{"compound": "spinel FeCr2S4", "space_group": "Fd-3m", "method": "PET-OMat-S (machine-learned potential)", "remark": "not the ground state", "unit cell volume [Å³]": 992.4, "number of formula units Z": 8}